Ra3SrCa2Mo2O12 [P-4m2] | DFT (r2SCAN) | Vzz at the Sr nucleus -0.46 ×10²¹ V/m² | η of the EFG at Sr 0.00 | magnitude of CQ(Sr) 3.42 MHz | position of the highest-frequency peak in the strontium NQR spectrum 0.569 MHz | Vzz at the Ca nucleus 0.29 ×10²¹ V/m² | η of the EFG at Ca 0.73
NiAuO2 [P63/mmc, #194] | r2SCAN+U | Vzz at the Ni nucleus 0.44 ×10²¹ V/m² | η of the EFG at Ni 0.00 | magnitude of CQ(Ni) 1.74 MHz | position of the highest-frequency peak in the nickel NQR spectrum 0.869 MHz | Vzz at the O nucleus 6.18 ×10²¹ V/m² | η of the EFG at O 0.00
RbK5O3 [C2/m, #12] | r2SCAN+rVV10 | Vzz at the Rb nucleus 15.7 ×10²¹ V/m² | η of the EFG at Rb 0.52 | magnitude of CQ(Rb) 50.8 MHz | position of the highest-frequency peak in the rubidium NQR spectrum 26.5 MHz
C8H6Cl2Cu2N4 [P21/c, #14] | r2SCAN+rVV10 | Vzz at the Cu nucleus -4.15 ×10²¹ V/m² | η of the EFG at Cu 0.93 | magnitude of CQ(Cu) 22.1 MHz | position of the highest-frequency peak in the copper NQR spectrum 12.5 MHz | Vzz at the Cl nucleus -5.95 ×10²¹ V/m² | η of the EFG at Cl 0.53